When ordered GaSe0.25S0.75 [P3m1] is calculated with PET-OMAD-S+D3(BJ) (machine-learned potential), the unit-cell volume is 167.2 Å³ and the number of atoms in the cell is 8. When scandium oxyiodide [P4/nmm] is calculated with HSE06+D3, the unit-cell volume is 118.7 Å³, the number of formula units Z is 2 and the volume per atom is 19.79 Å³. When YCoSn [P4/nmm] is calculated with DFT (r2SCAN), the unit-cell volume (6 atoms) is 131.2 Å³. When Co4Cu3 [R-3m] is calculated with SevenNet-l3i5 (machine-learned potential), the unit-cell volume (hexagonal axes) is 238.8 Å³ and the number of formula units Z is 3.